First-principles data

r2SCAN+rVV10 run on Cs2O (Pn-3m) finished: D_calc = 3.63 g/cm^3, decomposition energy (negative if stable) = 344 meV/atom, cohesive energy of the solid = 2.32 eV per atom; vs experiment: Cs2O (R-3m): density 4.65 g/cm³, cohesive energy 173 kcal/mol, or 2.501 eV per atom